Simulation summary

Crystal  Symmetry  Method  Remark  Result
LaBiSc2O6  I-42m  MACE-MPA-0 (machine-learned potential)  -  conventional cell volume 268.9 Å³; number of formula units Z 2
PbZn3Hg2S5Se  Cm  PET-MAD-S 1.6 (machine-learned potential)  -  conventional cell volume (Z = 2) 569.6 Å³
AlBN2  P-6m2  LDA  -  conventional cell volume 47.48 Å³; number of formula units Z 1
KFePaO5  C2/c  r2SCAN+U  -  conventional cell volume (Z = 4) 534.4 Å³; volume per atom 16.70 Å³
WRu3  Pmm2  r²SCAN  -  conventional cell volume (4 atoms) 56.32 Å³
Cs2AuI  Cmcm  HSE06  doubtful: it relaxed to a cell whose proportions differ from the given one's by over 8%  conventional cell volume 841.2 Å³; number of atoms in the cell 16
Sc2RuPd  Fm-3m  r²SCAN  -  conventional cell volume 271.6 Å³; number of formula units Z 4; volume per atom 16.97 Å³
BaSrZnAg  F-43m  MS2  -  conventional cell volume (Z = 4) 502.5 Å³
Na6Ca4(O2)(SO4)6  P1  r²SCAN  -  conventional cell volume (Z = 1) 533.4 Å³
spinel Lu2CdSe4  -  r²SCAN  -  conventional cell volume 1543 Å³; number of atoms in the cell 56
Zr2AlC  R-3m  r²SCAN  -  conventional cell volume (hexagonal axes) 207.6 Å³; number of atoms in the cell 12
PdCuIn4  P4/mmm  r2SCAN+rVV10  -  conventional cell volume 125.9 Å³; number of formula units Z 1; volume per atom 20.98 Å³
YScSi2O7  C2  PBE  -  conventional cell volume (Z = 2) 273.9 Å³; volume per atom 12.45 Å³
BaAuSn3  I4mm  PET-MAD-S 1.6 (machine-learned potential)  -  conventional cell volume 286.6 Å³; number of formula units Z 2
K3Ag2NiCl9  P-3m1  r2SCAN+U+rVV10  -  conventional cell volume 364.1 Å³; number of formula units Z 1; volume per atom 24.27 Å³
CuAgZn4Al2Se8  Cm  HSE06  -  conventional cell volume 747.4 Å³; number of atoms in the cell 32